Simulation summary

- Y2(CN2)3 (yttrium carbodiimide) [No. 12], evaluated at temperature T = 300 K: r²SCAN lattice thermal conductivity 9.5 W/(m K), isotopically pure lattice thermal conductivity 9.5 W/(m K), lattice thermal conductivity in 100 nm grains 6.4 W/(m K), lattice thermal diffusivity 4.5 mm²/s, isochoric heat capacity 2.11 MJ/(m³ K), heat capacity weighted anharmonic linewidth percent of frequency 1.5
- RbSeO2F [No. 62]: the Bethe-Salpeter equation for an X-ray absorption spectrum (on r2SCAN's bands) cross-section at the first peak of the F K edge by the Bethe-Salpeter equation 1.81 Mb
- intermetallic Y2Au4In3 [No. 164]: r²SCAN mean Bader basin volume (Y) 15.0 Å³, mean Bader basin volume (Au) 25.4 Å³, mean Bader basin volume (In) 21.1 Å³
- intermetallic WMoRhAg [No. 47]: r²SCAN (remark: without LO-TO splitting) highest zone-center phonon 224 cm⁻¹
- Cu2GaAlSe2S2 [C2], N on Se's site: HSE06 (remark: further charges may be stable) transition level above valence band (0/-1) 0.33 eV, transition level below conduction band (0/-1) 1.84 eV
- Zn2TeSe [No. 156], Se self-interstitial, at the chemical potential limit most favorable to the defect: r2SCAN+rVV10 with HSE06 band edges (remark: further charges may be stable) formation energy with Fermi level at valence band top (charge 0) 2.33 eV, formation energy with Fermi level at valence band top (charge -2) 5.04 eV
- scandium zinc silicide ScZn2Si [No. 123]: OFR2 volume 15.5 Å³ per atom
- sodium magnesium tin selenide Na2MgSnSe4 [No. 82], (100) facet, film thickness 10.3 Å: r²SCAN surface ionization energy 6.15 eV